First-principles data

1. D1a WNi4: MACE-MPA-0 (machine-learned potential) volume of the conventional unit cell (10 atoms) 117.7 Å³
2. MgInCu4 [F-43m, cubic]: DFT-LDA volume of the unit cell 322.8 Å³, number of atoms in the cell 24, volume per atom 13.45 Å³
3. Hg2PuCl8 [P-1, triclinic]: r2SCAN+rVV10 unit cell volume 301.9 Å³, number of atoms in the cell 11
4. LiRuO3 [C2/m, monoclinic]: MACE-MPA-0 (machine-learned potential) unit cell volume 218.0 Å³, number of formula units Z 4